Calculations on CoNbSi [F-43m] with r²SCAN yield a cell volume (Z = 4) of 175.2 Å³.